formula & symmetry & theory & energy relative to the composition-weighted average of CdTe and BeTe in their F-43m forms [meV atom⁻¹] \\
\hline
cubic Be3CdTe4 & P-43m & LDA & 59.31 \\